DFT results

| compound | symmetry | functional | strongest infrared line [cm-1] | strongest infrared line's intensity [km/mol] | total infrared intensity [km/mol] | highest polar longitudinal frequency [cm-1] |
|---|---|---|---|---|---|---|
| RbBrO3 | R3m | r2SCAN | 770 | 1058 | 1443 | 836 |
| monoclinic VF3·2H2O | P2_1/c, monoclinic | r2SCAN+U+rVV10 and HSE06 | 3348 | 1424 | 9092 | 3494 |
| CaMn(PO4)2 | P-3 | r2SCAN+U and HSE06 | 948 | 6802 | 12833 | 1189 |
| triclinic InPSeS3 | P1, triclinic | r2SCAN+rVV10 and r2SCAN | 528 | 436 | 1946 | 569 |
| orthorhombic Zn2SnGeN4 | Pmn2_1, orthorhombic | r2SCAN | 465 | 1203 | 6986 | 756 |
| Ba3CrSn2O9 | C2/m | r2SCAN+U and HSE06 | 201 | 3431 | 17158 | 763 |
| CoIn(BO3)2 | R-3 | r2SCAN+U | 1237 | 5805 | 8369 | 1375 |
| C10H16CoO10 | P-1 | r2SCAN+U+rVV10 and HSE06 | 3499 | 4032 | 21075 | 3590 |
| monoclinic KV(SO4)2 | C2/m, monoclinic | r2SCAN+U and HSE06 | 973 | 3109 | 9634 | 1297 |
| Ag3SI | R3 | r2SCAN | 249 | 218 | 516 | 262 |
| alpha-Ca(BH4)2 | Fddd, orthorhombic | r2SCAN | 2447 | 918 | 4193 | 2482 |
| stibivanite-2M (VSb2O5) | - | r2SCAN+U and HSE06 | 518 | 1286 | 6473 | 1024 |